Compound; Symmetry; System; Theory; Remark; Result; experiment
BaAg2Zn3; P6/mmm; -; DFT (r2SCAN); metallic, and in good metals electrons carry most of the heat; "electronic thermal conductivity by Wiedemann Franz at 300 K 22 W/(m K); bulk over shear modulus 2.75; longitudinal sound speed 3.47 km/s; transverse sound speed 1.72 km/s; mean sound speed 1.93 km/s; Debye temperature 208 K; minimum lattice thermal conductivity 0.50 W/(m K)"; -
LaSc2O4; Cmcm; -; DFT (r2SCAN); metallic, and in good metals electrons carry most of the heat; "electronic thermal conductivity by Wiedemann Franz at 300 K 13 W/(m K); bulk over shear modulus 1.94; longitudinal sound speed 7.27 km/s; transverse sound speed 4.01 km/s; mean sound speed 4.47 km/s; Debye temperature 570 K; minimum lattice thermal conductivity 1.6 W/(m K)"; -
Y2ON; R-3m; -; DFT (r2SCAN); metallic, and in good metals electrons carry most of the heat; "electronic thermal conductivity by Wiedemann Franz at 300 K 50 W/(m K); bulk over shear modulus 1.47; longitudinal sound speed 7.17 km/s; transverse sound speed 4.28 km/s; mean sound speed 4.74 km/s; Debye temperature 582 K; minimum lattice thermal conductivity 1.5 W/(m K)"; -
ScNb2Si2; P4/mbm; -; DFT (r2SCAN); metallic, and in good metals electrons carry most of the heat; "electronic thermal conductivity by Wiedemann Franz at 300 K 40 W/(m K); bulk over shear modulus 1.35; longitudinal sound speed 7.52 km/s; transverse sound speed 4.59 km/s; mean sound speed 5.07 km/s; Debye temperature 594 K; minimum lattice thermal conductivity 1.4 W/(m K)"; -
Ir2B3; P63/mmc; -; DFT (r2SCAN); metallic, and in good metals electrons carry most of the heat; "electronic thermal conductivity by Wiedemann Franz at 300 K (PBEsol + spin-orbit coupling) 13 W/(m K); bulk over shear modulus 2.71; longitudinal sound speed 5.74 km/s; transverse sound speed 2.86 km/s; mean sound speed 3.20 km/s; Debye temperature 441 K; minimum lattice thermal conductivity 1.4 W/(m K)"; -
BaSrPd2P2; P-3m1; -; DFT (r2SCAN); metallic, and in good metals electrons carry most of the heat; "electronic thermal conductivity by Wiedemann Franz at 300 K 26 W/(m K); bulk over shear modulus 2.25; longitudinal sound speed 4.53 km/s; transverse sound speed 2.39 km/s; mean sound speed 2.67 km/s; Debye temperature 279 K; minimum lattice thermal conductivity 0.64 W/(m K)"; -
Pd2InSe3; P-3m1; -; DFT (r2SCAN); metallic, and in good metals electrons carry most of the heat; "electronic thermal conductivity by Wiedemann Franz at 300 K 12 W/(m K); bulk over shear modulus 2.46; longitudinal sound speed 3.44 km/s; transverse sound speed 1.76 km/s; mean sound speed 1.98 km/s; Debye temperature 213 K; minimum lattice thermal conductivity 0.51 W/(m K)"; -
Mg3RhCu2; P-3m1; -; DFT (r2SCAN); metallic, and in good metals electrons carry most of the heat; "electronic thermal conductivity by Wiedemann Franz at 300 K 100 W/(m K); bulk over shear modulus 2.57; longitudinal sound speed 4.99 km/s; transverse sound speed 2.53 km/s; mean sound speed 2.83 km/s; Debye temperature 342 K; minimum lattice thermal conductivity 0.92 W/(m K)"; -
Ti2Si; I4/mcm; -; DFT (r2SCAN); metallic, and in good metals electrons carry most of the heat; "electronic thermal conductivity by Wiedemann Franz at 300 K 28 W/(m K); bulk over shear modulus 1.37; longitudinal sound speed 8.14 km/s; transverse sound speed 4.95 km/s; mean sound speed 5.47 km/s; Debye temperature 654 K; minimum lattice thermal conductivity 1.6 W/(m K)"; -
ordered Hf0.5Ti0.5N; P4/mmm; at 300 kelvin; DFT (r2SCAN); "metallic, and in good metals electrons carry most of the heat; the lattice part leaves out scattering by electrons, so may be too high"; "electronic thermal conductivity by Wiedemann Franz at 300 K 31 W/(m K); lattice thermal conductivity (a) 37 W/(m K); lattice thermal conductivity (b) 37 W/(m K); lattice thermal conductivity (c) 22 W/(m K)"; -
LaRu2In2B; P4/mmm; -; DFT (r2SCAN); metallic, and in good metals electrons carry most of the heat; "electronic thermal conductivity by Wiedemann Franz at 300 K 20 W/(m K); bulk over shear modulus 1.55; longitudinal sound speed 5.32 km/s; transverse sound speed 3.13 km/s; mean sound speed 3.47 km/s; Debye temperature 389 K; minimum lattice thermal conductivity 0.91 W/(m K)"; -
LaNiIn4; Cmcm; -; DFT (r2SCAN); metallic, and in good metals electrons carry most of the heat; "electronic thermal conductivity by Wiedemann Franz at 300 K 32 W/(m K); bulk over shear modulus 2.00; longitudinal sound speed 3.89 km/s; transverse sound speed 2.13 km/s; mean sound speed 2.37 km/s; Debye temperature 249 K; minimum lattice thermal conductivity 0.56 W/(m K)"; -
Ti4CuZn; P4/mmm; -; DFT (r2SCAN); metallic, and in good metals electrons carry most of the heat; "electronic thermal conductivity by Wiedemann Franz at 300 K 13 W/(m K); bulk over shear modulus 2.17; longitudinal sound speed 6.04 km/s; transverse sound speed 3.23 km/s; mean sound speed 3.61 km/s; Debye temperature 429 K; minimum lattice thermal conductivity 1.1 W/(m K)"; -
EuPdTl2; Cmcm; -; DFT (r2SCAN); metallic, and in good metals electrons carry most of the heat; "electronic thermal conductivity by Wiedemann Franz at 300 K (PBEsol) 28 W/(m K); bulk over shear modulus 4.18; longitudinal sound speed 2.54 km/s; transverse sound speed 1.08 km/s; mean sound speed 1.22 km/s; Debye temperature 125 K; minimum lattice thermal conductivity 0.31 W/(m K)"; -
BaPd3Ga2; P6/mmm; -; DFT (r2SCAN); metallic, and in good metals electrons carry most of the heat; "electronic thermal conductivity by Wiedemann Franz at 300 K (PBEsol) 43 W/(m K); bulk over shear modulus 2.35; longitudinal sound speed 4.31 km/s; transverse sound speed 2.25 km/s; mean sound speed 2.51 km/s; Debye temperature 279 K; minimum lattice thermal conductivity 0.68 W/(m K)"; -
Cr3Si-type Mo3Pt; -; at 300 kelvin; DFT (r2SCAN); "metallic, and in good metals electrons carry most of the heat; the lattice part leaves out scattering by electrons, so may be too high"; "electronic thermal conductivity by Wiedemann Franz at 300 K (PBEsol + spin-orbit coupling) 11 W/(m K); lattice thermal conductivity 11 W/(m K); isotopically pure lattice thermal conductivity 11 W/(m K); lattice thermal conductivity in 100 nm grains 7.3 W/(m K); lattice thermal diffusivity 4.1 mm²/s; isochoric heat capacity 2.54 MJ/(m³ K); heat capacity weighted anharmonic linewidth percent of frequency 0.79"; -
Sr2Cu2In; Immm; -; DFT (r2SCAN); metallic, and in good metals electrons carry most of the heat; "electronic thermal conductivity by Wiedemann Franz at 300 K 24 W/(m K); bulk over shear modulus 2.11; longitudinal sound speed 3.55 km/s; transverse sound speed 1.91 km/s; mean sound speed 2.14 km/s; Debye temperature 216 K; minimum lattice thermal conductivity 0.47 W/(m K)"; -
BaCuSn2; Cmcm; -; DFT (r2SCAN); metallic, and in good metals electrons carry most of the heat; "electronic thermal conductivity by Wiedemann Franz at 300 K 23 W/(m K); bulk over shear modulus 1.70; longitudinal sound speed 3.68 km/s; transverse sound speed 2.12 km/s; mean sound speed 2.35 km/s; Debye temperature 232 K; minimum lattice thermal conductivity 0.48 W/(m K)"; -
NiAs-type CuSn; P63/mmc; -; DFT (r2SCAN); metallic, and in good metals electrons carry most of the heat; "electronic thermal conductivity by Wiedemann Franz at 300 K 120 W/(m K); bulk over shear modulus 2.14; longitudinal sound speed 4.22 km/s; transverse sound speed 2.27 km/s; mean sound speed 2.53 km/s; Debye temperature 284 K; minimum lattice thermal conductivity 0.69 W/(m K)"; -
Y4PdZn2Al; R-3m; -; DFT (r2SCAN); metallic, and in good metals electrons carry most of the heat; "electronic thermal conductivity by Wiedemann Franz at 300 K 17 W/(m K); bulk over shear modulus 2.01; longitudinal sound speed 4.58 km/s; transverse sound speed 2.50 km/s; mean sound speed 2.79 km/s; Debye temperature 294 K; minimum lattice thermal conductivity 0.67 W/(m K)"; -
DyAl; Pm-3m; -; DFT (r2SCAN); metallic, and in good metals electrons carry most of the heat; "electronic thermal conductivity by Wiedemann Franz at 300 K (PBEsol) 33 W/(m K); bulk over shear modulus 1.77; longitudinal sound speed 4.19 km/s; transverse sound speed 2.38 km/s; mean sound speed 2.64 km/s; Debye temperature 277 K; minimum lattice thermal conductivity 0.62 W/(m K)"; -
Ca2PtZn; Amm2; -; DFT (r2SCAN); metallic, and in good metals electrons carry most of the heat; "electronic thermal conductivity by Wiedemann Franz at 300 K 44 W/(m K); bulk over shear modulus 2.15; longitudinal sound speed 3.69 km/s; transverse sound speed 1.98 km/s; mean sound speed 2.21 km/s; Debye temperature 227 K; minimum lattice thermal conductivity 0.51 W/(m K)"; -
PtAu4; I4/m; -; DFT (r2SCAN); metallic, and in good metals electrons carry most of the heat; "electronic thermal conductivity by Wiedemann Franz at 300 K 260 W/(m K); bulk over shear modulus 6.75; longitudinal sound speed 3.31 km/s; transverse sound speed 1.16 km/s; mean sound speed 1.32 km/s; Debye temperature 153 K; minimum lattice thermal conductivity 0.47 W/(m K)"; -
Ta2N; P-31m; -; DFT (r2SCAN); metallic, and in good metals electrons carry most of the heat; "electronic thermal conductivity by Wiedemann Franz at 300 K 25 W/(m K); bulk over shear modulus 1.86; longitudinal sound speed 5.76 km/s; transverse sound speed 3.22 km/s; mean sound speed 3.59 km/s; Debye temperature 451 K; minimum lattice thermal conductivity 1.2 W/(m K)"; Ta2N (phase not stated): Debye temperature 231 K
Ca2YZn; P4mm; -; DFT (r2SCAN); metallic, and in good metals electrons carry most of the heat; "electronic thermal conductivity by Wiedemann Franz at 300 K 14 W/(m K); bulk over shear modulus 1.43; longitudinal sound speed 4.31 km/s; transverse sound speed 2.59 km/s; mean sound speed 2.87 km/s; Debye temperature 270 K; minimum lattice thermal conductivity 0.53 W/(m K)"; -
YZrGe; P4/nmm; -; DFT (r2SCAN); metallic, and in good metals electrons carry most of the heat; "electronic thermal conductivity by Wiedemann Franz at 300 K 12 W/(m K); bulk over shear modulus 1.80; longitudinal sound speed 5.01 km/s; transverse sound speed 2.83 km/s; mean sound speed 3.15 km/s; Debye temperature 329 K; minimum lattice thermal conductivity 0.73 W/(m K)"; -
YAg4Al2; I4/mmm; -; DFT (r2SCAN); metallic, and in good metals electrons carry most of the heat; "electronic thermal conductivity by Wiedemann Franz at 300 K 38 W/(m K); bulk over shear modulus 2.78; longitudinal sound speed 4.50 km/s; transverse sound speed 2.22 km/s; mean sound speed 2.49 km/s; Debye temperature 282 K; minimum lattice thermal conductivity 0.72 W/(m K)"; -
LaAg2Au4; I4/mmm; -; DFT (r2SCAN); metallic, and in good metals electrons carry most of the heat; "electronic thermal conductivity by Wiedemann Franz at 300 K 28 W/(m K); bulk over shear modulus 4.22; longitudinal sound speed 3.24 km/s; transverse sound speed 1.38 km/s; mean sound speed 1.56 km/s; Debye temperature 170 K; minimum lattice thermal conductivity 0.45 W/(m K)"; -
Rh3Ga; I4/mmm; -; DFT (r2SCAN); metallic, and in good metals electrons carry most of the heat; "electronic thermal conductivity by Wiedemann Franz at 300 K 25 W/(m K); bulk over shear modulus 2.45; longitudinal sound speed 5.71 km/s; transverse sound speed 2.93 km/s; mean sound speed 3.28 km/s; Debye temperature 408 K; minimum lattice thermal conductivity 1.1 W/(m K)"; -
NiInSb; F-43m; -; DFT (r2SCAN); metallic, and in good metals electrons carry most of the heat; "electronic thermal conductivity by Wiedemann Franz at 300 K 63 W/(m K); bulk over shear modulus 2.49; longitudinal sound speed 4.20 km/s; transverse sound speed 2.15 km/s; mean sound speed 2.41 km/s; Debye temperature 264 K; minimum lattice thermal conductivity 0.64 W/(m K)"; -
HfMoGa; Imma; -; DFT (r2SCAN); metallic, and in good metals electrons carry most of the heat; "electronic thermal conductivity by Wiedemann Franz at 300 K 25 W/(m K); bulk over shear modulus 1.97; longitudinal sound speed 5.09 km/s; transverse sound speed 2.80 km/s; mean sound speed 3.12 km/s; Debye temperature 360 K; minimum lattice thermal conductivity 0.89 W/(m K)"; -
Ni4PtAl5; P4/mmm; -; DFT (r2SCAN); metallic, and in good metals electrons carry most of the heat; "electronic thermal conductivity by Wiedemann Franz at 300 K 65 W/(m K); bulk over shear modulus 2.58; longitudinal sound speed 6.02 km/s; transverse sound speed 3.04 km/s; mean sound speed 3.41 km/s; Debye temperature 440 K; minimum lattice thermal conductivity 1.3 W/(m K)"; -